When FeMnZn₂ in I4/mmm is calculated with r2SCAN meta-GGA, the plasma frequency is 6.24 eV, the √⟨v_F²⟩ is 6.23 ×10⁵ m/s, the ρλ is 9.43 ×10⁻¹⁶ Ω m², the lowest free-carrier plasma energy is 5.78 eV, the largest principal plasma frequency is 7.08 eV and the ρλ along the most favorable axis is 8.74 ×10⁻¹⁶ Ω m².

When Ca3Ni2Cu2P4 in P-3m1 is calculated with r2SCAN meta-GGA, the plasma frequency is 3.44 eV, the √⟨v_F²⟩ is 4.97 ×10⁵ m/s, the ρλ is 22.5 ×10⁻¹⁶ Ω m², the lowest free-carrier plasma energy is 0.37 eV, the largest principal plasma frequency is 4.21 eV and the ρλ along the most favorable axis is 15.1 ×10⁻¹⁶ Ω m².

When NpTe3 in Cmcm is calculated with r2SCAN+rVV10, the plasma frequency is 5.12 eV, the √⟨v_F²⟩ is 10.9 ×10⁵ m/s, the ρλ is 21.3 ×10⁻¹⁶ Ω m², the lowest free-carrier plasma energy is 0.53 eV, the largest principal plasma frequency is 6.43 eV and the ρλ along the most favorable axis is 13.8 ×10⁻¹⁶ Ω m².

When Mn2PtGe in P4/mmm is calculated with r2SCAN meta-GGA, the plasma frequency is 3.63 eV, the √⟨v_F²⟩ is 4.17 ×10⁵ m/s, the ρλ is 17.3 ×10⁻¹⁶ Ω m², the lowest free-carrier plasma energy is 3.63 eV, the largest principal plasma frequency is 3.65 eV and the ρλ along the most favorable axis is 15.1 ×10⁻¹⁶ Ω m².

When CFe₂Zn in R3m is calculated with r2SCAN meta-GGA, the plasma frequency is 4.11 eV, the √⟨v_F²⟩ is 4.67 ×10⁵ m/s, the ρλ is 15.2 ×10⁻¹⁶ Ω m², the lowest free-carrier plasma energy is 3.81 eV, the largest principal plasma frequency is 4.66 eV and the ρλ along the most favorable axis is 14.4 ×10⁻¹⁶ Ω m².

When Ga₆LaPd₄ in P6̄m2 is calculated with r2SCAN meta-GGA, the plasma frequency is 4.91 eV, the √⟨v_F²⟩ is 6.71 ×10⁵ m/s, the ρλ is 14.7 ×10⁻¹⁶ Ω m², the lowest free-carrier plasma energy is 4.12 eV, the largest principal plasma frequency is 6.19 eV and the ρλ along the most favorable axis is 9.80 ×10⁻¹⁶ Ω m².

We ran r2SCAN meta-GGA on Au₁₇Sr₂ in R3̄m and found that its plasma frequency is 4.06 eV, its √⟨v_F²⟩ is 7.54 ×10⁵ m/s, its ρλ is 24.1 ×10⁻¹⁶ Ω m², its lowest free-carrier plasma energy is 3.44 eV, its largest principal plasma frequency is 5.08 eV and its ρλ along the most favorable axis is 17.2 ×10⁻¹⁶ Ω m².

When YRh2Al9 in I41/amd is calculated with r2SCAN meta-GGA, the plasma frequency is 2.25 eV, the √⟨v_F²⟩ is 3.12 ×10⁵ m/s, the ρλ is 34.0 ×10⁻¹⁶ Ω m², the lowest free-carrier plasma energy is 1.94 eV, the largest principal plasma frequency is 2.77 eV and the ρλ along the most favorable axis is 24.0 ×10⁻¹⁶ Ω m².

We ran r2SCAN meta-GGA on Ca6Au2Ga in Fmmm and found that its plasma frequency is 2.98 eV, its √⟨v_F²⟩ is 4.43 ×10⁵ m/s, its ρλ is 26.9 ×10⁻¹⁶ Ω m², its lowest free-carrier plasma energy is 2.22 eV, its largest principal plasma frequency is 3.96 eV and its ρλ along the most favorable axis is 17.1 ×10⁻¹⁶ Ω m².

When IrPt₅Sc₄ in C2/m is calculated with r2SCAN meta-GGA, the plasma frequency is 4.00 eV, the √⟨v_F²⟩ is 5.39 ×10⁵ m/s, the ρλ is 17.6 ×10⁻¹⁶ Ω m², the lowest free-carrier plasma energy is 3.32 eV, the largest principal plasma frequency is 4.49 eV and the ρλ along the most favorable axis is 14.4 ×10⁻¹⁶ Ω m².

We ran r2SCAN+rVV10 on S₅SnY₅ in C2/m and found that its plasma frequency is 2.77 eV, its √⟨v_F²⟩ is 6.09 ×10⁵ m/s, its ρλ is 39.7 ×10⁻¹⁶ Ω m², its lowest free-carrier plasma energy is 2.50 eV, its largest principal plasma frequency is 3.17 eV and its ρλ along the most favorable axis is 31.3 ×10⁻¹⁶ Ω m².

We ran r2SCAN meta-GGA on AgCaMgZn in F4̄3m and found that its plasma frequency is 6.45 eV, its √⟨v_F²⟩ is 8.24 ×10⁵ m/s and its ρλ is 10.2 ×10⁻¹⁶ Ω m².

We ran r2SCAN meta-GGA on Ga₃Pd₄SiSr₂ in P4̄m2 and found that its plasma frequency is 4.53 eV, its √⟨v_F²⟩ is 5.82 ×10⁵ m/s, its ρλ is 14.7 ×10⁻¹⁶ Ω m², its lowest free-carrier plasma energy is 3.09 eV, its largest principal plasma frequency is 5.11 eV and its ρλ along the most favorable axis is 11.7 ×10⁻¹⁶ Ω m².

We ran r2SCAN meta-GGA on Sr2Mg2Pd in C2/c and found that its plasma frequency is 3.05 eV, its √⟨v_F²⟩ is 4.14 ×10⁵ m/s, its ρλ is 24.6 ×10⁻¹⁶ Ω m², its lowest free-carrier plasma energy is 2.38 eV, its largest principal plasma frequency is 3.76 eV and its ρλ along the most favorable axis is 18.0 ×10⁻¹⁶ Ω m².

We ran r2SCAN meta-GGA on Ca₃Co₄Sn₄ in I4̄3m and found that its plasma frequency is 1.72 eV, its √⟨v_F²⟩ is 1.67 ×10⁵ m/s and its ρλ is 31.3 ×10⁻¹⁶ Ω m².

We ran r2SCAN meta-GGA on CuIn₃Sr₂ in Cm and found that its plasma frequency is 3.41 eV, its √⟨v_F²⟩ is 4.37 ×10⁵ m/s, its ρλ is 22.0 ×10⁻¹⁶ Ω m², its lowest free-carrier plasma energy is 2.74 eV, its largest principal plasma frequency is 4.09 eV and its ρλ along the most favorable axis is 16.2 ×10⁻¹⁶ Ω m².

When ZrVGe in I4/mmm is calculated with r2SCAN meta-GGA, the plasma frequency is 3.10 eV, the √⟨v_F²⟩ is 4.36 ×10⁵ m/s, the ρλ is 23.5 ×10⁻¹⁶ Ω m², the lowest free-carrier plasma energy is 1.32 eV, the largest principal plasma frequency is 3.68 eV and the ρλ along the most favorable axis is 16.9 ×10⁻¹⁶ Ω m².

We ran r2SCAN meta-GGA on Sr2AgGa3Ge4 in P-4m2 and found that its plasma frequency is 4.78 eV, its √⟨v_F²⟩ is 8.17 ×10⁵ m/s, its ρλ is 20.2 ×10⁻¹⁶ Ω m², its lowest free-carrier plasma energy is 1.54 eV, its largest principal plasma frequency is 5.75 eV and its ρλ along the most favorable axis is 14.3 ×10⁻¹⁶ Ω m².

We ran r2SCAN meta-GGA on SrMgIn2Ga in I-4m2 and found that its plasma frequency is 4.36 eV, its √⟨v_F²⟩ is 8.94 ×10⁵ m/s, its ρλ is 24.1 ×10⁻¹⁶ Ω m², its lowest free-carrier plasma energy is 3.01 eV, its largest principal plasma frequency is 4.89 eV and its ρλ along the most favorable axis is 19.4 ×10⁻¹⁶ Ω m².

We ran r2SCAN+rVV10 on Ba₃OSn in Imma and found that its plasma frequency is 0.47 eV, its √⟨v_F²⟩ is 3.99 ×10⁵ m/s, its ρλ is 955 ×10⁻¹⁶ Ω m², its lowest free-carrier plasma energy is 0.46 eV, its largest principal plasma frequency is 0.48 eV and its ρλ along the most favorable axis is 923 ×10⁻¹⁶ Ω m².

When HfZr3C2Sb2 in P3m1 is calculated with r2SCAN meta-GGA, the plasma frequency is 4.85 eV, the √⟨v_F²⟩ is 5.84 ×10⁵ m/s, the ρλ is 12.7 ×10⁻¹⁶ Ω m², the lowest free-carrier plasma energy is 3.76 eV, the largest principal plasma frequency is 5.31 eV and the ρλ along the most favorable axis is 10.6 ×10⁻¹⁶ Ω m².

We ran r2SCAN meta-GGA on MnPd₉V₂ in P4/mmm and found that its plasma frequency is 3.42 eV, its √⟨v_F²⟩ is 2.92 ×10⁵ m/s, its ρλ is 13.6 ×10⁻¹⁶ Ω m², its lowest free-carrier plasma energy is 1.93 eV, its largest principal plasma frequency is 3.97 eV and its ρλ along the most favorable axis is 10.5 ×10⁻¹⁶ Ω m².

When Mn2Pd3Au2 in C2/m is calculated with r2SCAN meta-GGA, the plasma frequency is 4.05 eV, the √⟨v_F²⟩ is 5.06 ×10⁵ m/s, the ρλ is 16.6 ×10⁻¹⁶ Ω m², the lowest free-carrier plasma energy is 3.48 eV, the largest principal plasma frequency is 4.77 eV and the ρλ along the most favorable axis is 12.3 ×10⁻¹⁶ Ω m².

When Sc2SbSe in R-3m is calculated with r2SCAN meta-GGA, the plasma frequency is 4.08 eV, the √⟨v_F²⟩ is 5.42 ×10⁵ m/s, the ρλ is 16.8 ×10⁻¹⁶ Ω m², the lowest free-carrier plasma energy is 3.95 eV, the largest principal plasma frequency is 4.14 eV and the ρλ along the most favorable axis is 16.5 ×10⁻¹⁶ Ω m².

When AlS₂Sn in R3̄m is calculated with r2SCAN meta-GGA, the plasma frequency is 4.45 eV, the √⟨v_F²⟩ is 9.90 ×10⁵ m/s, the ρλ is 25.3 ×10⁻¹⁶ Ω m², the lowest free-carrier plasma energy is 3.00 eV, the largest principal plasma frequency is 5.02 eV and the ρλ along the most favorable axis is 20.1 ×10⁻¹⁶ Ω m².

We ran r2SCAN meta-GGA on CaRhPdGa2 in I-4m2 and found that its plasma frequency is 4.87 eV, its √⟨v_F²⟩ is 6.73 ×10⁵ m/s, its ρλ is 14.5 ×10⁻¹⁶ Ω m², its lowest free-carrier plasma energy is 4.42 eV, its largest principal plasma frequency is 5.67 eV and its ρλ along the most favorable axis is 11.4 ×10⁻¹⁶ Ω m².

When Mn₂Se₄Ta in P1̄ is calculated with r2SCAN meta-GGA, the plasma frequency is 0.55 eV, the √⟨v_F²⟩ is 2.05 ×10⁵ m/s, the ρλ is 361 ×10⁻¹⁶ Ω m², the lowest free-carrier plasma energy is 0.37 eV, the largest principal plasma frequency is 0.72 eV and the ρλ along the most favorable axis is 255 ×10⁻¹⁶ Ω m².

When Cu6Au5Ge in Immm is calculated with r2SCAN meta-GGA, the plasma frequency is 6.17 eV, the √⟨v_F²⟩ is 8.78 ×10⁵ m/s, the ρλ is 12.0 ×10⁻¹⁶ Ω m², the lowest free-carrier plasma energy is 5.39 eV, the largest principal plasma frequency is 6.65 eV and the ρλ along the most favorable axis is 10.2 ×10⁻¹⁶ Ω m².

We ran r2SCAN meta-GGA on BaCu₄Se₄ in I4/m and found that its plasma frequency is 2.44 eV, its √⟨v_F²⟩ is 2.48 ×10⁵ m/s, its ρλ is 21.7 ×10⁻¹⁶ Ω m², its lowest free-carrier plasma energy is 2.03 eV, its largest principal plasma frequency is 3.10 eV and its ρλ along the most favorable axis is 13.7 ×10⁻¹⁶ Ω m².

When Ni₂Rh₇ in P3̄1m is calculated with r2SCAN meta-GGA, the plasma frequency is 4.38 eV, the √⟨v_F²⟩ is 2.81 ×10⁵ m/s, the ρλ is 8.10 ×10⁻¹⁶ Ω m², the lowest free-carrier plasma energy is 3.34 eV, the largest principal plasma frequency is 4.82 eV and the ρλ along the most favorable axis is 7.05 ×10⁻¹⁶ Ω m².

We ran r2SCAN meta-GGA on MgMn₂Pd₅ in I4/mmm and found that its plasma frequency is 3.53 eV, its √⟨v_F²⟩ is 5.26 ×10⁵ m/s, its ρλ is 24.1 ×10⁻¹⁶ Ω m², its lowest free-carrier plasma energy is 3.50 eV, its largest principal plasma frequency is 3.60 eV and its ρλ along the most favorable axis is 23.9 ×10⁻¹⁶ Ω m².

We ran r2SCAN+rVV10 on As₂NpSr in R3̄m and found that its plasma frequency is 2.16 eV, its √⟨v_F²⟩ is 4.16 ×10⁵ m/s, its ρλ is 44.6 ×10⁻¹⁶ Ω m², its lowest free-carrier plasma energy is 0.11 eV, its largest principal plasma frequency is 2.64 eV and its ρλ along the most favorable axis is 29.7 ×10⁻¹⁶ Ω m².